Computed values

Q: What does DFT-r2SCAN give for AsPdZr (Pmmn, #59)?
A: The colour CIELAB (L*) is 74, the colour CIELAB (a*) is 0.00, the colour CIELAB (b*) is 1 and the colour CIELAB (C*) is 1.

Q: What does DFT-r2SCAN give for AcAlPd₄ (Cmmm, #65)?
A: The colour CIELAB (L*) is 80, the colour CIELAB (a*) is 0.00, the colour CIELAB (b*) is 3 and the colour CIELAB (C*) is 3.

Q: What does DFT-r2SCAN give for Ca₂Ga₄Rh₃Zn (P4̄m2, #115)?
A: The colour CIELAB (L*) is 81, the colour CIELAB (a*) is 4, the colour CIELAB (b*) is 5 and the colour CIELAB (C*) is 6.

Q: What does DFT-r2SCAN give for AgPd₃Zr₂ (P4mm, #99)?
A: The colour CIELAB (L*) is 71, the colour CIELAB (a*) is -4, the colour CIELAB (b*) is 0.00 and the colour CIELAB (C*) is 4.

Task: estimate the DFT-r2SCAN result for Ga₃La₂Pt (Pmm2, #25).
Answer: colour CIELAB (L*) 72, colour CIELAB (a*) 0.00, colour CIELAB (b*) 3 and colour CIELAB (C*) 3

Q: What does DFT-r2SCAN give for Mg₃Y₃Zn₈ (Immm, #71)?
A: The colour CIELAB (L*) is 82, the colour CIELAB (a*) is 1, the colour CIELAB (b*) is 7 and the colour CIELAB (C*) is 7.

Q: What does DFT-r2SCAN give for Cu2MnSb (P4/mmm)?
A: The colour CIELAB (L*) is 82, the colour CIELAB (a*) is -7, the colour CIELAB (b*) is 7 and the colour CIELAB (C*) is 10.

Task: estimate the DFT-r2SCAN result for Sc2WAl3 (P63/mmc).
Answer: colour CIELAB (L*) 78, colour CIELAB (a*) 1, colour CIELAB (b*) -2 and colour CIELAB (C*) 2

Task: estimate the DFT-r2SCAN result for Ba₂Cu₄Zn₅ (C2/m, #12).
Answer: colour CIELAB (L*) 85, colour CIELAB (a*) 0.00, colour CIELAB (b*) 8 and colour CIELAB (C*) 8

Q: What does DFT-r2SCAN give for Al₈Sc₃Zr (R3m, #160)?
A: The colour CIELAB (L*) is 83, the colour CIELAB (a*) is -2, the colour CIELAB (b*) is 6 and the colour CIELAB (C*) is 6.

Q: What does DFT-r2SCAN give for AgAlLi (P3m1, #156)?
A: The colour CIELAB (L*) is 78, the colour CIELAB (a*) is 3, the colour CIELAB (b*) is -7 and the colour CIELAB (C*) is 7.

Q: What does DFT-r2SCAN give for Ca₂Ge₄RhZn₃ (P4̄m2, #115)?
A: The colour CIELAB (L*) is 77, the colour CIELAB (a*) is 4, the colour CIELAB (b*) is -2 and the colour CIELAB (C*) is 5.

Task: estimate the DFT-r2SCAN result for Sr3Ag3Zn2 (Cmcm).
Answer: colour CIELAB (L*) 86, colour CIELAB (a*) 0.00, colour CIELAB (b*) 1 and colour CIELAB (C*) 1

Task: estimate the DFT-r2SCAN result for Ca₂MgRh₂ (P4/mbm, #127).
Answer: colour CIELAB (L*) 77, colour CIELAB (a*) 2, colour CIELAB (b*) 0.00 and colour CIELAB (C*) 2

Q: What does DFT-r2SCAN give for Mo₂VW (P4/mmm, #123)?
A: The colour CIELAB (L*) is 80, the colour CIELAB (a*) is 1, the colour CIELAB (b*) is 1 and the colour CIELAB (C*) is 2.

Task: estimate the DFT-r2SCAN result for monoclinic C₅V₆ (C2/m, #12).
Answer: colour CIELAB (L*) 78, colour CIELAB (a*) 1, colour CIELAB (b*) 6 and colour CIELAB (C*) 7

Q: What does DFT-r2SCAN give for BPt₂ (P6₃/mmc, #194)?
A: The colour CIELAB (L*) is 77, the colour CIELAB (a*) is 1, the colour CIELAB (b*) is 3 and the colour CIELAB (C*) is 3.

Q: What does DFT-r2SCAN give for SrPt2Al (R-3m)?
A: The colour CIELAB (L*) is 81, the colour CIELAB (a*) is 0.00, the colour CIELAB (b*) is 11 and the colour CIELAB (C*) is 11.

Q: What does DFT-r2SCAN give for AgAl₄Ba₂Ge₃ (P4̄m2, #115)?
A: The colour CIELAB (L*) is 79, the colour CIELAB (a*) is -2, the colour CIELAB (b*) is 0.00 and the colour CIELAB (C*) is 2.

Q: What does DFT-r2SCAN give for AlGa₃In (C2/m, #12)?
A: The colour CIELAB (L*) is 94, the colour CIELAB (a*) is 0.00, the colour CIELAB (b*) is -1 and the colour CIELAB (C*) is 1.

Task: estimate the DFT-r2SCAN result for Co₃GaZr₃ (Cmcm, #63).
Answer: colour CIELAB (L*) 81, colour CIELAB (a*) -3, colour CIELAB (b*) 3 and colour CIELAB (C*) 4

Q: What does DFT-r2SCAN give for LaAu6Al (P4/mmm)?
A: The colour CIELAB (L*) is 82, the colour CIELAB (a*) is 1, the colour CIELAB (b*) is 7 and the colour CIELAB (C*) is 7.

Q: What does DFT-r2SCAN give for Ca₂LaNSb (P4/mmm, #123)?
A: The colour CIELAB (L*) is 52, the colour CIELAB (a*) is -3, the colour CIELAB (b*) is -15 and the colour CIELAB (C*) is 15.

Task: estimate the r2SCAN+rVV10 result for Ag3TeS4 (I-42m).
Answer: colour CIELAB (L*) 65, colour CIELAB (a*) -6, colour CIELAB (b*) 2 and colour CIELAB (C*) 6

Q: What does DFT-r2SCAN give for CuAgSn4 (C2/c)?
A: The colour CIELAB (L*) is 91, the colour CIELAB (a*) is 0.00, the colour CIELAB (b*) is 2 and the colour CIELAB (C*) is 2.

Task: estimate the DFT-r2SCAN result for SrAg2In (Pnma).
Answer: colour CIELAB (L*) 84, colour CIELAB (a*) -2, colour CIELAB (b*) 0.00 and colour CIELAB (C*) 2

Q: What does r2SCAN+rVV10 give for CaFSbSe₂ (P4/nmm, #129)?
A: The colour CIELAB (L*) is 73, the colour CIELAB (a*) is 8, the colour CIELAB (b*) is 0.00 and the colour CIELAB (C*) is 8.

Q: What does DFT-r2SCAN give for Ni₈SbSi₂ (C2/m, #12)?
A: The colour CIELAB (L*) is 77, the colour CIELAB (a*) is 0.00, the colour CIELAB (b*) is 6 and the colour CIELAB (C*) is 6.

Q: What does DFT-r2SCAN give for CGaTaTi (P6̄m2, #187)?
A: The colour CIELAB (L*) is 74, the colour CIELAB (a*) is 4, the colour CIELAB (b*) is -3 and the colour CIELAB (C*) is 4.

Task: estimate the DFT-r2SCAN result for Zr3NiC (Cmcm).
Answer: colour CIELAB (L*) 77, colour CIELAB (a*) 3, colour CIELAB (b*) 11 and colour CIELAB (C*) 12

Q: What does DFT-r2SCAN give for GePt₉Sn₂ (P4/mmm, #123)?
A: The colour CIELAB (L*) is 83, the colour CIELAB (a*) is -3, the colour CIELAB (b*) is 1 and the colour CIELAB (C*) is 3.

Q: What does DFT-r2SCAN give for Ca₂IrNZn (P4/mmm, #123)?
A: The colour CIELAB (L*) is 76, the colour CIELAB (a*) is 0.00, the colour CIELAB (b*) is 0.00 and the colour CIELAB (C*) is 1.